When Sn3Bi2Se6 [R-3m] is calculated with r²SCAN+rVV10, the isochoric heat capacity (50 K) is 155 J/(mol K), the isochoric heat capacity (100 K) is 232 J/(mol K), the isochoric heat capacity (200 K) is 263 J/(mol K), the isochoric heat capacity (298 K) is 270 J/(mol K), the isochoric heat capacity (600 K) is 273 J/(mol K) and the isochoric heat capacity (1000 K) is 274 J/(mol K).
We ran r²SCAN+rVV10 on Y2Se2S [Immm] and found that its isochoric heat capacity (50 K) is 39.0 J/(mol K), its isochoric heat capacity (100 K) is 83.0 J/(mol K), its isochoric heat capacity (200 K) is 111.0 J/(mol K), its isochoric heat capacity (298 K) is 118.0 J/(mol K), its isochoric heat capacity (600 K) is 123.0 J/(mol K) and its isochoric heat capacity (1000 K) is 124.0 J/(mol K).
When TaInMn2O6 [R3] is calculated with r²SCAN+U, the isochoric heat capacity (50 K) is 32 J/(mol K), the isochoric heat capacity (100 K) is 89 J/(mol K), the isochoric heat capacity (200 K) is 163 J/(mol K), the isochoric heat capacity (298 K) is 199 J/(mol K), the isochoric heat capacity (600 K) is 234 J/(mol K) and the isochoric heat capacity (1000 K) is 244 J/(mol K).
We ran r²SCAN+U on CoSO4·H2O [C2/c] and found that its isochoric heat capacity (50 K) is 19.8 J/(mol K), its isochoric heat capacity (100 K) is 54.0 J/(mol K), its isochoric heat capacity (200 K) is 99.0 J/(mol K), its isochoric heat capacity (298 K) is 127.8 J/(mol K), its isochoric heat capacity (600 K) is 173.7 J/(mol K) and its isochoric heat capacity (1000 K) is 196.2 J/(mol K).